When Ca$_{10}$Si$_3$O$_{12}$(SO$_4$)$_3$F$_2$ (No. 174) is calculated with r²SCAN shifted to the HSE06 gap, the lowest photon energy with direct absorption coefficient α$_{dir}$ ≥ 1 μm⁻¹ is 7.33 eV, the theoretical absorption edge offset above E$_g$ is 0.97 eV, the lowest photon energy with direct absorption coefficient α$_{dir}$ ≥ 10 μm⁻¹ is 7.67 eV, the absorption coefficient at 589 nm from direct transitions is 0.00 per μm and the photovoltaic efficiency limit of a 0.5 μm film from direct optical transitions is 0.0 %. We ran an optimally tuned hybrid (PBE-based, with a spin-orbit correction) on Ag2InGaTe4 (I-4) and found that its theoretical E$_g$^dir − E$_g$ (optimally tuned hybrid) is 0.00 eV.